First-principles data

| Crystal | Symmetry | Theory | Computed least direct gap [eV] |
|---|---|---|---|
| LaBiOSe2 | R-3m | hybrid DFT (HSE06) | 1.69 |